We ran r2SCAN meta-GGA on AgGa2Al2 [R-3m] and found that its states at the Fermi level per eV per atom of its element (Ag 4d) is 0.060, its states at the Fermi level per eV per atom of its element (Ga 4s) is 0.13, its states at the Fermi level per eV per atom of its element (Ga 4p) is 0.23 and its states at the Fermi level per eV per atom of its element (Al 3p) is 0.28.

We ran r2SCAN meta-GGA on Ti3Co2Al [P4/mmm] and found that its colour CIELAB (L*) is 77, its colour CIELAB (a*) is 0.00, its colour CIELAB (b*) is -1 and its colour CIELAB (C*) is 1.

When CrMoB3 [C2/m] (2 + 2 superlattice) is calculated with r2SCAN meta-GGA, the magnetic moment is 0.28 μB/atom.

We ran GGA-PBEsol on Ba$_2$SbCl [R$\bar{3}$m] and found that its hole mass (harmonic mean over directions) is 0.561 m_e, its shear modulus (Hill average) is 13.02 GPa, its Young's modulus (Hill average) is 32.78 GPa, its elastic constant C11 is 47.60 GPa and its elastic constant C12 is 17.98 GPa.

When parawollastonite-type CdSiO$_3$ is calculated with r2SCAN meta-GGA, the electron effective mass is 0.40 m_e.

When BaSnTeO6 [P312] is calculated with r2SCAN meta-GGA, the strongest Raman line is 682 cm-1, the strongest Raman line percent of area is 58, the strongest Raman line efficiency is 180 ×10⁻⁹ per cm per sr, the total Raman efficiency is 310 ×10⁻⁹ per cm per sr and the mean electronic permittivity is 3.23.

When HfRuSi [P$\bar{6}$2m] is calculated with r2SCAN meta-GGA, the states at Fermi level with spin-orbit coupling is 0.39 per eV per atom and the cohesive energy with spin-orbit coupling is 6.58 eV/atom.

We ran r2SCAN meta-GGA on Sr5PtAg [P21/m] and found that its mean Bader basin volume (Sr) is 33.6 Å³, its mean Bader basin volume (Pt) is 54.6 Å³ and its mean Bader basin volume (Ag) is 57.7 Å³.

We ran SCAN on Hf$_5$IrIn$_4$ [P4/mmm] and found that its theoretical band gap is 0.00 eV.

When InGeO$_2$ [R3m] is calculated with r2SCAN with the coupling to phonons, the Sommerfeld coefficient γ in r2SCAN, with any correction for spin-orbit coupling is 3.42 mJ/(mol K²).

When Hf4Ta4Ti7Mn [P-43m] is calculated with GGA-PBEsol, the density of states within about 0.4 eV of the Fermi level is 1.582 states/eV per atom.

We ran r2SCAN meta-GGA on Fr$_2$NaAu$_2$ [C2/c] and found that its theoretical band gap is 0.00 eV.

We ran r2SCAN meta-GGA on La$_2$Pt$_4$P$_3$ [I$\bar{4}$m2] and found that its reflectance (450 nm) is 45 %, its reflectance (550 nm) is 39 %, its reflectance (633 nm) is 45 % and its reflectance (650 nm) is 47 %.

We ran r2SCAN meta-GGA on Ca$_3$Zn$_3$In$_8$ [Immm] and found that its interband ε2 (0.5 eV) is 79, its interband ε2 (0.75 eV) is 69, its interband ε2 (1 eV) is 60, its interband ε2 (1.25 eV) is 46, its interband ε2 (1.5 eV) is 34 and its interband ε2 (2 eV) is 28.

When MnCr$_2$PbSe$_6$ [R3] is calculated with GGA-PBEsol, the formation energy is -0.36 eV/atom.

When K$_2$Hg$_2$NiBr$_8$ [C2/m] is calculated with r2SCAN+rVV10, the bulk modulus is 17 GPa.